Crystal, Symmetry, Method, Unit-cell volume [Å³], Number of formula units Z
Sn₃MoO₆, P2₁/c, r2SCAN+rVV10, 604.4, 4
L10 FeNi, P4/mmm, EAM (force field), 20.64, 1